DFT results

r2SCAN+rVV10 predicts that GaAlSb₂ in P4̄m2 has a ∂Pa/∂T at constant strain at 300 K of 0.90 MPa/K, a thermal pressure coefficient along the b axis at 300 K of 0.90 MPa/K and a thermal pressure slope ∂Pth/∂T along c at 300 K of 0.91 MPa/K.

r2SCAN meta-GGA predicts that YMn₂Ge₂ in I4/mmm has a ∂Pa/∂T at constant strain at 300 K of 3.3 MPa/K, a thermal pressure coefficient along the b axis at 300 K of 3.3 MPa/K and a thermal pressure slope ∂Pth/∂T along c at 300 K of 3.5 MPa/K.

r2SCAN meta-GGA gives Y₃Al₂ in P4₂/mnm a ∂Pa/∂T at constant strain at 300 K of 2.1 MPa/K, a thermal pressure coefficient along the b axis at 300 K of 2.1 MPa/K and a thermal pressure slope ∂Pth/∂T along c at 300 K of 1.9 MPa/K.